DFT results

PBEsol gives C2 Si2 V3 W1 (space group P3m1) (fixed V$_{3}$WAl$_{2}$C$_{2}$ cell) (remark: doubtful) a phonon-limited resistivity along the c axis at room temperature of 129.9 μΩ·cm.